Simulation summary

Calculations on single-layer Bi2Se3 contacted by Tl(10-10) with r2SCAN+rVV10 yield an ideal work of separation (unrelaxed) of 0.508 J/m2, an interface distance d of 2.667 Å, a work function Φ of the contact of 3.715 eV and a vacuum level change (sheet-covered minus bare surface) of 0.844 eV. With r2SCAN+rVV10, we obtain for single-layer Sb2Te3 contacted by Nb2CS2 an ideal work of separation (unrelaxed) of 0.307 J/m2, an interface distance d of 3.33 Å, a work function Φ of the contact of 5.69 eV and a vacuum level change (sheet-covered minus bare surface) of -0.700 eV. With r2SCAN+rVV10, we obtain for single-layer PtS2 contacted by Ti3C2Cl2 an ideal work of separation (unrelaxed) of 0.246 J/m2, an interface distance d of 3.34 Å, a work function Φ of the contact of 4.51 eV and a vacuum level change (sheet-covered minus bare surface) of 0.253 eV. With r2SCAN+rVV10, we obtain for single-layer Bi2Se3 contacted by NbS2 an ideal work of separation (unrelaxed) of 0.276 J/m2, an interface distance d of 3.20 Å, a work function Φ of the contact of 6.29 eV and a vacuum level change (sheet-covered minus bare surface) of -0.371 eV. Calculations on single-layer phosphorene contacted by V(110) with r2SCAN+rVV10 (remark: the sheet didn't stay whole) yield an ideal work of separation (unrelaxed) of 5.917 J/m2, an interface distance d of 1.737 Å, a work function Φ of the contact of 4.931 eV and a vacuum level change (sheet-covered minus bare surface) of -0.513 eV. With r2SCAN+rVV10, we obtain for single-layer MoTe2 contacted by TiS2 an ideal work of separation (unrelaxed) of 0.315 J/m2, an interface distance d of 3.49 Å, a work function Φ of the contact of 5.94 eV and a vacuum level change (sheet-covered minus bare surface) of -0.857 eV. Calculations on single-layer ZrS2 contacted by Cu(110) with r2SCAN+rVV10 yield an ideal work of separation (unrelaxed) of 1.314 J/m2, an interface distance d of 1.99 Å, a work function Φ of the contact of 4.513 eV and a vacuum level change (sheet-covered minus bare surface) of 0.730 eV. Calculations on single-layer ZrS3 contacted by Cu(100) with r2SCAN+rVV10 (remark: the sheet didn't stay whole) yield an ideal work of separation (unrelaxed) of 2.20 J/m2, an interface distance d of 2.14 Å, a work function Φ of the contact of 4.65 eV and a vacuum level change (sheet-covered minus bare surface) of 0.340 eV. Calculations on single-layer BiOCl contacted by NiSi2(110) with r2SCAN+rVV10 yield an ideal work of separation (unrelaxed) of 0.265 J/m2, an interface distance d of 3.354 Å, a work function Φ of the contact of 4.853 eV and a vacuum level change (sheet-covered minus bare surface) of -0.277 eV. Calculations on single-layer phosphorene contacted by Sc(10-10) with r2SCAN+rVV10 (remark: the sheet didn't stay whole) yield an ideal work of separation (unrelaxed) of 5.556 J/m2, an interface distance d of 1.382 Å, a work function Φ of the contact of 3.684 eV and a vacuum level change (sheet-covered minus bare surface) of 1.107 eV. With r2SCAN+rVV10, we obtain for single-layer ZrS2 contacted by Zn(0001) an ideal work of separation (unrelaxed) of 0.511 J/m2, an interface distance d of 2.893 Å, a work function Φ of the contact of 4.482 eV and a vacuum level change (sheet-covered minus bare surface) of 0.808 eV. With r2SCAN+rVV10, we obtain for monolayer ZrS3 on TaSe2 an ideal work of separation (unrelaxed) of 0.279 J/m2, an interface distance d of 3.379 Å, a work function Φ of the contact of 5.593 eV and a vacuum level change (sheet-covered minus bare surface) of -0.068 eV.